First-principles data

| compound | symmetry | functional | result |
|---|---|---|---|
| rhombohedral Hf2TiN2 | R-3m | OFR2 | volume of the unit cell (hexagonal axes, 15 atoms) 191.9 Å³ |
| orthorhombic AgZn2GaS4 | Pmn2_1 | PBEsol | unit cell volume 323.6 Å³; number of atoms in the cell 16; volume per atom 20.22 Å³ |
| ZrPdLi | Fmm2 | PET-OMat-S (machine-learned potential) | unit cell volume 207.0 Å³; number of formula units Z 4 |
| Cs4Ba3Bi(CO3)4SeF3 | Pmm2 | rev-vdW-DF2 | cell volume V (Z = 1) 560.8 Å³; volume per atom 20.03 Å³ |
| tetragonal GdIrP | I4_1md | r²SCAN | volume of the conventional unit cell 227.9 Å³; number of formula units Z 4 |
| La4Ag | I4/m | r²SCAN | conventional cell volume (Z = 2) 342.0 Å³; volume per atom 34.20 Å³ |
| monoclinic CdClI | C2/m | vdW-DF2 | unit cell volume 407.8 Å³; number of formula units Z 4; volume per atom 33.98 Å³ |
| orthorhombic TiCuAl4 | Amm2 | CHGNet 0.3.0 (machine-learned potential) | conventional cell volume (Z = 2) 180.9 Å³ |
| triclinic C8H9N3O2S2 | P-1 | LDA | unit cell volume 448.9 Å³; number of formula units Z 2; volume per atom 9.351 Å³ |
| cubic Laves phase CaAl2 | - | PBEsol | unit cell volume (Z = 8) 500.9 Å³ |
| tetragonal AuInF6 | P4_12_12 | r²SCAN | volume of the unit cell (64 atoms) 876.2 Å³ |
| orthorhombic sodium selenate (Na2SeO4) | Fddd | HSE06 | cell volume V (Z = 8) 790.2 Å³ |
| LaIrGe2Sn | I4mm | PBEsol | conventional cell volume 212.7 Å³; number of atoms in the cell 10 |
| Ga3AlP3N | Pmm2 | HSE06 | volume of the conventional unit cell 140.3 Å³; number of atoms in the cell 8; volume per atom 17.54 Å³ |
| tetragonal TiTa2N | P4/nmm | SCAN | unit-cell volume 111.1 Å³; number of atoms in the cell 8 |
| tetragonal gadolinium cuprate (Gd2CuO4) | I4/mmm | PBE+D3 | cell volume (14 atoms) 178.2 Å³; volume per atom 12.73 Å³ |
| tetragonal MnCu4S5 | I-4 | MACE-MPA-0 (machine-learned potential) | unit cell volume (20 atoms) 359.4 Å³; volume per atom 17.97 Å³ |
| AlN | Fm-3m | r²SCAN | cell volume V (8 atoms) 65.68 Å³ |
| cubic Y2Po2O7 | Fd-3m | r²SCAN | conventional cell volume 1278 Å³; number of formula units Z 8; volume per atom 14.52 Å³ |
| monoclinic RbTlCuAuI4 | C2 | r2SCAN0 | unit cell volume 640.8 Å³; number of formula units Z 2 |
| Au3Cd | I4/mmm | PET-OMat-S (machine-learned potential) | unit cell volume 148.6 Å³; number of formula units Z 2; volume per atom 18.58 Å³ |
| DyBi2O4I | P4/mmm | r²SCAN | cell volume 148.0 Å³; number of atoms in the cell 8 |
| cubic Ti4AuZn3 | Im-3m | PBE | cell volume V (Z = 2) 258.2 Å³; volume per atom 16.14 Å³ |
| orthorhombic TiTaGe4 | F222 | revPBE | volume of the unit cell 404.4 Å³; number of formula units Z 4 |
| Mg3Zn2CdSe3Te3 | Cm | PET-MAD-S 1.6 (machine-learned potential) | unit cell volume (24 atoms) 686.7 Å³; volume per atom 28.61 Å³ |
| Ti2NAs | P63/mmc | LDA | unit cell volume (8 atoms) 98.02 Å³ |
| orthorhombic WMo2ReS8 | Pmm2 | PBE+D3(BJ) | cell volume V (12 atoms) 206.5 Å³ |
| orthorhombic Y6CuZn5 | Immm | r²SCAN | cell volume V 536.2 Å³; number of formula units Z 2 |
| monoclinic TaWMo2 | P2/m | PET-OMAD-S (machine-learned potential) | cell volume (4 atoms) 63.73 Å³ |
| orthorhombic CoNiCu | Fmm2 | PBE | unit cell volume 136.4 Å³; number of formula units Z 4 |
| tetragonal Pb2VO4 | I4/mmm | r²SCAN | cell volume V (14 atoms) 189.3 Å³ |
| rock salt niobium carbide | Fm-3m | WC | volume of the conventional unit cell 88.59 Å³; number of atoms in the cell 8 |